Simulation summary

bixbyite In2O3 [Ia-3], interstitial H next to interstitial H by HSE (remark: shallow levels aren't counted) => only stable charge 2 e
GaSb, Be_Ga-Be_Ga by HSE (remark: shallow levels aren't counted) => only stable charge -2 e
4H-SiC, Al_Si-As_Si by HSE (remark: shallow levels aren't counted) => only stable charge 0 e
GaP, N_P-Zn_Ga by HSE (remark: shallow levels aren't counted) => only stable charge -1 e
Si, Sb_Si-Sn_Si by HSE (remark: shallow levels aren't counted) => only stable charge 1 e
monoclinic Ga2O3, Si_Ga-Si_Ga by HSE (remark: shallow levels aren't counted) => only stable charge 2 e